DFT results

r2SCAN meta-GGA predicts that WFe4Ni in F-43m, No. 216 (remark: metallic, and in good metals electrons carry most of the heat) has a bulk/shear modulus ratio of 1.48, a longitudinal acoustic velocity of 5.20 km s⁻¹, a shear wave velocity of 3.10 km s⁻¹, a Debye-averaged speed of sound of 3.43 km s⁻¹, a characteristic Debye temperature Θ of 447 K and a κ_ph,min of 1.2 W/mK.
r2SCAN meta-GGA predicts that AgAu2Sn2 in Immm, No. 71 has a shortest Au–Sn bond length of 2.77 Å and a shortest Ag–Au bond length of 2.80 Å.
r2SCAN meta-GGA gives ZrZn6 in Fm-3m a ρ(300 K) of 89.4 uOhm cm.
r2SCAN meta-GGA gives Pd7P3 in R-3 an ε″ (interband, 3 eV) of 9.8 and an ε″ (interband, 5 eV) of 7.8.
PBE+D3 predicts that spinel CdCr2O4 in Fd-3m (remark: the highest polar mode's) has a Γ-point TO mode frequency of 575 1/cm.
Meep, on r²SCAN+rVV10 predicts that RhAsSe in Pmn21, No. 31 has a wire-grid polarizer extinction ratio at 365 nm of 43.6 dB and a pass-axis transmittance of the wire grid at 365 nm of 62 %.
r2SCAN meta-GGA gives Ca2MnAs2 in Ibam, No. 72 (absolute temperature 600 K) an a-axis phonon thermal conductivity κ_ph of 1.6 W/mK, a κ_L,b of 1.2 W/mK and a κ_L,c of 2.1 W/mK.
r2SCAN meta-GGA predicts that Sr2TaO4 in I4/mmm, No. 139 has an enthalpy of formation of -3.06 eV atom⁻¹.